First-principles data

DFT-PBEsol run on SbGaO2Se (P4mm) finished: electron band mass = 0.28 m_0
r²SCAN+U run on NaZnFe2(PO4)3 (P212121) finished: heat of formation = -2.26 eV per atom
DFT (r2SCAN) run on Nb5AlSn2 (I4/mcm) finished: bandgap calculated with spin–orbit coupling (SOC) = 0.00 eV
hybrid DFT (HSE06) run on KV3Sb5 (P6/mmm), neutral Sb vacancy (3-fold site), 27-atom cell finished: N(E) within ~0.4 eV of E_F = 0.262 states/eV per atom